crystal & space group & case & functional & remark & result \\
\hline
Ge$_2$VO$_6$ & C2/c & - & r²SCAN+U & - & Curie temperature 12 K; mean field temperature 31 K; Curie Weiss temperature 31 K; magnon bandwidth 32 meV; spin wave stiffness 24 meV Å²; exchange stiffness 0.08 pJ/m \\
AlIrNiNb & I-4m2 & - & r²SCAN with spin–orbit coupling & - & spin magnetisation 0.21 T \\
SrAu12 & I4/mmm & - & r2SCAN meta-GGA & - & resistivity times mean free path along worst axis 20.1 ×10⁻¹⁶ Ω m² \\
Hf4GeC2Bi & P-6m2 & - & r2SCAN meta-GGA & - & formation energy -0.8 eV/atom \\
Bi$_2$GeO$_5$ & Cmc2$_1$ & p-type transport & HSE06 with spin–orbit coupling & - & Seebeck coefficient at 300 K (doping 1e+18 per cm³) 633 μV/K; Seebeck coefficient at 300 K (doping 1e+19 per cm³) 436 μV/K; Seebeck coefficient at 300 K (doping 1e+20 per cm³) 245 μV/K; Seebeck coefficient at 300 K (doping 1e+21 per cm³) 104 μV/K \\
Sb$_4$Te$_3$ & R-3m & biaxial ε$_∥$ = -2.25%, (0001) plane & SevenNet-l3i5+D3(BJ) (machine-learned potential) & - & energy relative to the unstrained cell 4.755 meV/atom; mean in-plane stress, positive in tension -1.107 GPa \\
ZrYN$_2$ & P6$_3$/mmc & - & r²SCAN+rVV10 & - & volume 13 Å³/atom \\
K2Pd2USe4 & C2/m & at 300 K & r²SCAN+rVV10 & - & median speed (heat carriers along the worst direction) 1.2 km/s; median lifetime (heat carriers along the worst direction) 18 ps \\
VZn$_2$N$_3$ & Cmc2$_1$ & substitutional lithium impurity at the zinc site & HSE06 hybrid DFT & - & transition level above valence band (0/-1) 0.06 eV; transition level below conduction band (0/-1) 2.29 eV \\
OsYBa$_2$O$_6$ & Fm-3m & substitutional zirconium impurity at the yttrium site, substitution level 1/4 & DFT (PBEsol) & not the ground state & substitution energy -0.3 eV \\
ZnCuRhSr & R3m & - & r2SCAN meta-GGA & - & unscreened plasma energy of free electrons 4.64 eV; least unscreened plasma energy over polarisations 3.21 eV; lowest plasmon 6.29 eV; plasmonic quality −ε1/ε2 at 633 nm 0.21; sunlight absorbed by an opaque piece 43 %; daylight through a 10 nm film 34 % \\
Pt$_4$BaAs$_6$ & C2/c & conduction electrons & HSE06 with spin–orbit coupling & - & highest power factor over relaxation time (300 K) 5.2 ×10¹⁰ W/(m K² s); highest power factor over relaxation time (600 K) 14 ×10¹⁰ W/(m K² s); highest power factor over relaxation time (900 K) 25 ×10¹⁰ W/(m K² s) \\